Formula; Functional; Remark; Result
Au10In3 with 1/6 of the In sublattice occupied by Pb; DFT-r2SCAN; -; "volume change on forming from the elements -4.76 %; heat of formation -0.105 eV/atom; energy above competing phases 0.012 eV/atom"
Cu10Sn3 in which Au and Ga respectively replace 2 of 20 Cu and 2 of 6 Sn atoms; DFT-r2SCAN; -; "volume change on forming from the elements -7.50 %; heat of formation -0.0267 eV/atom; energy above competing phases 0.042 eV/atom"
Au2Al with 2/16 of the Au sublattice occupied by Pd; DFT-r2SCAN; -; "volume change on forming from the elements -3.65 %; heat of formation -0.395 eV/atom; energy above competing phases 0.0051 eV/atom"
NiAl in which Cu and Sn respectively replace 2 of 10 Ni and 1 of 10 Al atoms; DFT-r2SCAN; it fails the test of stability; "volume change on forming from the elements -11.3 %; heat of formation -0.520 eV/atom; energy above competing phases 0.057 eV/atom"
NiAl in which Co and In respectively replace 1 of 10 Ni and 3 of 10 Al atoms; DFT-r2SCAN; it fails the test of stability; "volume change on forming from the elements -13.3 %; heat of formation -0.452 eV/atom; energy above competing phases 0.077 eV/atom"
NiSn with 3/10 of the Ni sublattice occupied by Co; DFT-r2SCAN; -; "volume change on forming from the elements -10.4 %; heat of formation -0.178 eV/atom; energy above competing phases 0.023 eV/atom"
Ni2In with 5/16 of the Ni sublattice occupied by Pd; DFT-r2SCAN; it fails the test of stability; "volume change on forming from the elements -13.41 %; heat of formation -0.2035 eV/atom; energy above competing phases 0.0980 eV/atom"
Au3In with Fe on 4 of 18 Au sites; DFT-r2SCAN; it fails the test of stability; "volume change on forming from the elements -4.36 %; heat of formation -0.0576 eV/atom; energy above competing phases 0.084 eV/atom"
Pt5Al3; DFT-r2SCAN; -; "volume change on forming from the elements -6.42 %; heat of formation -741.20 kJ/mol; energy above competing phases -2.48 kJ/mol; Young's modulus 195.900 GPa; bulk modulus 220.0 GPa; shear modulus 72.5 GPa"
Pd2Ga in which Ni and Zn respectively replace 2 of 16 Pd and 2 of 8 Ga atoms; DFT-r2SCAN; -; "volume change on forming from the elements -9.37 %; heat of formation -0.5516 eV/atom; energy above competing phases 0.0396 eV/atom"
Cu11Sb3 with 3/6 of the Sb sublattice occupied by Zn; DFT-r2SCAN; -; "volume change on forming from the elements -7.65 %; heat of formation 0.0142 eV/atom; energy above competing phases 0.037 eV/atom"
Pd5In3 with Pt on 6 of 20 Pd sites; DFT-r2SCAN; -; "volume change on forming from the elements -12.8 %; heat of formation -0.575 eV/atom; energy above competing phases 0.0092 eV/atom"
CuSn with 2/10 of the Cu sublattice occupied by Pt; DFT-r2SCAN; -; "volume change on forming from the elements -4.77 %; heat of formation -0.190 eV/atom; energy above competing phases -0.0024 eV/atom"
CuAl with In on 2 of 10 Al sites; DFT-r2SCAN; -; "volume change on forming from the elements -2.42 %; heat of formation -0.186 eV/atom; energy above competing phases 0.027 eV/atom"
PdBi; DFT-r2SCAN; -; "volume change on forming from the elements -12.57 %; heat of formation -58.98 kJ/mol; energy above competing phases -14.74 kJ/mol; Young's modulus 72.000 GPa; bulk modulus 99.2 GPa; shear modulus 26.1 GPa"
Au5Sn with 4/20 of the Au sublattice occupied by Ni; DFT-r2SCAN; it fails the test of stability; "volume change on forming from the elements -4.61 %; heat of formation -0.0006 eV/atom; energy above competing phases 0.0946 eV/atom"
Au5Sn; DFT-r2SCAN; -; "volume change on forming from the elements -4.27 %; heat of formation -16.14 kJ/mol; energy above competing phases 21.06 kJ/mol; Young's modulus 48.600 GPa; bulk modulus 130.1 GPa; shear modulus 16.9 GPa"
CoZn13; DFT-r2SCAN; -; "volume change on forming from the elements -2.44 %; heat of formation -65.9 kJ/mol; energy above competing phases -22.1 kJ/mol; Young's modulus 123.500 GPa; bulk modulus 103.2 GPa; shear modulus 47.5 GPa"
FeGa; DFT-r2SCAN; -; "volume change on forming from the elements -14.2 %; heat of formation -19.98 kJ/mol; energy above competing phases 2.2 kJ/mol; Young's modulus 140 GPa; bulk modulus 130 GPa; shear modulus 53 GPa"
Pt8Al21; DFT-r2SCAN; -; "volume change on forming from the elements -1.70 %; heat of formation -2264.9 kJ/mol; energy above competing phases -28.4 kJ/mol; Young's modulus 183.900 GPa; bulk modulus 145.9 GPa; shear modulus 71.3 GPa"
CuGa2; DFT-r2SCAN; -; "volume change on forming from the elements -8.57 %; heat of formation -22.68 kJ/mol; energy above competing phases -6.3 kJ/mol; Young's modulus 113 GPa; bulk modulus 95 GPa; shear modulus 43 GPa"
CuSn in which Zn and In respectively replace 5 of 10 Cu and 4 of 10 Sn atoms; DFT-r2SCAN; -; "volume change on forming from the elements -0.634 %; heat of formation -0.0313 eV/atom; energy above competing phases 0.029 eV/atom"
Ni3Sn2 with Zn on 1 of 12 Ni sites and Sb on 2 of 8 Sn sites; DFT-r2SCAN; -; "volume change on forming from the elements -15.5 %; heat of formation -0.232 eV/atom; energy above competing phases 0.031 eV/atom"
AgIn; DFT-r2SCAN; -; "volume change on forming from the elements -4.88 %; heat of formation 9.76 kJ/mol; energy above competing phases 19.4 kJ/mol"